compound  symmetry  case  method  remark  result
Ta2Sr4O9  Pbcn, no. 60  -  r2SCAN shifted to the HSE06 gap  -  direct absorption onset at α = 1 μm⁻¹ 6.15 eV; computed absorption onset relative to the band gap 0.41 eV; direct absorption onset at α = 10 μm⁻¹ 6.41 eV; direct optical absorption coefficient α at λ = 589 nm 0.00 per μm; ideal solar conversion efficiency of a 0.5 micron thick PV cell without phonon-assisted absorption 0.0 %
MnPd6Bi  P4/mmm  -  DFT (r2SCAN)  -  bulk modulus B 152 GPa
V2ZnBaO7  P2_1/c, no. 14  temp. 300 K  DFT (r2SCAN)  -  third-order force as a percentage of the second-order force for classical thermal displacements 15; four-phonon share of heat-carrying phonon scattering in per cent 22; tunnelling contribution as a percentage of thermal conductivity 48
Hf8Co2Pt  C2/m  -  DFT (r2SCAN)  -  mean Bader atomic volume of hafnium 17.6 Å^3; mean Bader atomic volume of cobalt 21.3 Å^3; mean Bader atomic volume of platinum 29.9 Å^3
WVZr4N6  C2/m, no. 12  -  HISS  not the ground state  average DOS within approximately ±0.4 eV of the Fermi level 0.075 states/eV per atom; spin polarisation near the Fermi level -10.88 %; max. atomic spin moment m_s 2.258 μ_B
BiAgEu  P6_3/mmc, no. 194  -  r2SCAN+rVV10  -  11 component of the elastic stiffness tensor in Voigt notation 111 GPa; 12 component of the elastic stiffness tensor in Voigt notation 50.8 GPa; 13 component of the elastic stiffness tensor in Voigt notation 26.2 GPa; 33 component of the elastic stiffness tensor in Voigt notation 43.1 GPa; 44 component of the elastic stiffness tensor in Voigt notation 28.3 GPa
Ga3AuTi12  Pmmm, no. 47  -  DFT (r2SCAN)  -  nearest-neighbour spacing d(Ti–Ti) 2.51 angstrom; first-neighbor distance r(Ti–Au) 2.83 angstrom; first-neighbor distance r(Ti–Ga) 2.83 angstrom
sinnerite (Cu6As4S9)  -  interstitial As  r2SCAN with HSE06 band edges  further charges may be stable  charge-state transition level (1+/1−) referenced to the VBM 0.08 eV; charge-state transition level (1+/1−) under the CBM 1.03 eV
VSbS4  C2/m, no. 12  neutral vanadium-site vacancy, in the vanadium-rich limit  r2SCAN+rVV10  -  E_f (unrelaxed) 6.78 eV; total moment difference (final − initial) 1 μ_B
Zn5PdY2  Cmcm, no. 63  -  DFT (r2SCAN)  -  computed band gap E_g 0.00 eV
Zn2MgCaBa2Se6  C2/m, no. 12  -  hybrid DFT (HSE06)  doubtful: it includes the strain energy of another functional's geometry  energy of mixing ΔE_mix (reference states: BaCaZnSe3 and BaMgZnSe3, both in space group Cmcm) -2.102 meV/atom
CoRbFr2F6  Immm, no. 71  -  r2SCAN+U  -  energy above hull (E_hull) 0.0 meV/atom; density 5.88 g/cm3; formation energy with SOC -2.725 eV atom⁻¹
PaSe4Br6  P-1, no. 2  -  r2SCAN+rVV10 shifted to the HSE06 gap  -  long-wavelength refractive index 2.23; ε_∞ 4.97; real refractive index (589 nm) 2.32; birefringence in the long-wavelength limit 0.482
WSnS2Se2  C2/m, no. 12  -  mBEEF  -  average DOS within approximately ±0.2 eV of the Fermi level 0.376 states/eV per atom
Mo3K2O10  C2/c, no. 15  -  r2SCAN+D4  -  computed band gap E_g 3.73 eV
full-Heusler SnPd2Ti  -  Ag-for-Pd substitution, 1 in every 16 substituted  DFT (r2SCAN)  -  substitution energy 1.34 eV
La2MgTiO6  P21/c  -  DFT (r2SCAN)  -  electron self-trapping energy 0.61 eV; self-trapped electron level depth 1.51 eV
Pcca BiGaO3(001) on Fm-3m CaO(100)  -  -  r2SCAN+rVV10  -  interface separation energy 0.607 J/m2; minimum atom–atom distance between film and substrate 2.29 angstrom; interface dipole 1.87 eV
Ba3Pd4Sn4  Immm  -  DFT (r2SCAN)  metallic, and in good metals electrons carry most of the heat  ratio of bulk modulus to shear modulus 3.24; longitudinal acoustic velocity 3.41 km/s; S-wave velocity V_S 1.60 km/s; mean sound velocity v_m 1.80 km/s; Debye characteristic temperature 177 K; minimum lattice thermal conductivity κ_min 0.40 W/m-K
CrLaBaO4  I4mm, no. 107  -  r2SCAN+U  -  root-mean-square displacement of Ba along one axis at 0 K 0.033 angstrom; root-mean-square displacement of La along one axis at 0 K 0.034 angstrom; root-mean-square displacement of Cr along one axis at 0 K 0.036 angstrom; root-mean-square displacement of O along one axis at 0 K 0.060 angstrom
PrScO3(101) deposited on cubic CdS(100), lattice match 2  -  -  r2SCAN+rVV10  -  interface separation energy 1.22 J/m2; minimum atom–atom distance between film and substrate 2.14 angstrom; interface dipole -0.869 eV
Zn2Pt2Mg  P4/mbm, no. 127  -  DFT (r2SCAN)  -  real permittivity ε′ at 633 nm -8.8; imaginary part of the dielectric function at 633 nm 14
alpha-RuP4  P21/c  (001) surface, ending in half a plane of P over P  DFT (r2SCAN)  -  surface energy γ 1.52 J/m2
Ru2Si(210)  Pnma, no. 62  -  DFT (r2SCAN)  -  surface energy γ 2.26 J/m2
GdNi2SiH  Cmcm  -  DFT (r2SCAN)  -  formation enthalpy -0.71 eV atom⁻¹
Sr3Li2Ge3(130)  Cmcm, no. 63  -  r2SCAN+rVV10  -  electron work function 3.20 eV
Al2GaRbBr8  R-3, no. 148  -  r2SCAN+rVV10 shifted to the HSE06 gap  -  long-wavelength refractive index 1.84; ε_∞ 3.37; real refractive index (589 nm) 1.88; birefringence in the long-wavelength limit 0.007; 589 nm birefringence 0.008; constringence 25
KNa2InCl4  P2/m  -  r2SCAN+rVV10  -  DOS effective mass m_d* of the conduction band 1.0 mₑ; electron effective density of states (Nc) at 300 K 2.5e+19 cm⁻³; energy difference between the first and second conduction bands 1.03 eV; effective mass of holes 1.9 mₑ; valence band DOS mass 4.8 mₑ; valence-band effective DOS at 300 K 2.6e+20 cm⁻³
Hf2Si0.25Ni0.75  I4/mcm, no. 140  randomly substituted solid solution  DFT (r2SCAN)  -  formation enthalpy -0.40 eV atom⁻¹
pyrite-type ZnSe2  -  -  hybrid DFT (HSE06)  -  ε_∞ 9.15; refractive index 3.02; optical anisotropy Δn 0.000; normal-incidence reflectivity from ε_∞ 0.253; electronic polarizability α_e 10.9 Å³ per formula unit
stannite CdCu2SiTe4  -  uniaxially strained by -2% along [100]  PET-MAD-S 1.6 (machine-learned potential)  -  min. optical phonon freq. at Γ (imag. as negative) 45.45 cm-1
Sn4Cu2NbHf  P4mm, no. 99  -  DFT (r2SCAN)  -  interband imaginary permittivity ε″ at 0.5 eV 41; interband imaginary permittivity ε″ at 0.75 eV 37; interband imaginary permittivity ε″ at 1 eV 31; interband imaginary permittivity ε″ at 1.25 eV 31; interband imaginary permittivity ε″ at 1.5 eV 35; interband imaginary permittivity ε″ at 2 eV 28